Simulation summary

Formula & Symmetry & Case & Theory & Result \\
\hline
Fe$_2$(OH)$_3$Cl (iron(II) hydroxychloride) & C2/m, #12 & - & r2SCAN+U shifted to the HSE06 gap & onset of direct absorption at 1 per μm 3.55 eV; calculated onset above band gap 0.47 eV; onset of direct absorption at 10 per μm 6.14 eV; direct absorption at 589 nm 0.00 per μm; efficiency of an ideal solar cell 0.5 μm thick by direct absorption 0.6 % \\
Li$_2$GaScO$_4$ & I-4, #82 & in the Li$_2$GaAlO$_4$ lattice & HSEsol & lowest optical phonon at the zone centre (negative if imaginary) 218.8 cm⁻¹ \\
LaRhF$_7$ & P2$_1$/c, #14 & - & DFT-r2SCAN & distance to the next valence band of its spin 0.00 eV \\
GeSi$_6$C & Pmm2, #25 & - & DFT-PBEsol & density of states within about 0.4 eV of the Fermi level 0.100 states/eV per atom \\
NbRhPdPt & I-4m2 & - & DFT-r2SCAN & permittivity at 633 nm (ε1) 15; permittivity at 633 nm (ε2) 27 \\
Mg$_3$Rh$_2$Au & Cmmm, #65 & in the Mg$_3$Rh$_2$Ni lattice & AM05 & density of states within about 0.2 eV of the Fermi level 0.217 states/eV per atom \\
wurtz-stannite AgCd$_2$GaSe$_4$ & - & - & r2SCAN+rVV10 & electrons per atom (filled shells, Ga 4p) 1.7; electrons per atom (filled shells, Se 4p) 4.9; band centre from the valence band top (filled shells, Se 4p) -2.48 eV \\
Ca$_3$Ga$_5$ & Cmcm, #63 & - & DFT-r2SCAN & mean phonon frequency (Ca) 161 cm-1; mean phonon frequency (Ga) 136 cm-1 \\